DFT results

We ran r2SCAN on ordered Sn₀.₅Ge₀.₂₅Si₀.₂₅ in P2₁/m and found that its formation energy is 0.03 eV/atom.
When VMnSe₂ in P4̄m2 is calculated with LDA (remark: doubtful: it includes the strain energy of another functional's geometry), the formation energy is -0.43 eV/atom.
When RbYIn₂Br₆ in R3 is calculated with r2SCAN, the formation energy is -1.67 eV/atom.
When CoRhAs₂S₂ in P2₁ is calculated with LDA, the formation energy is -0.70 eV/atom.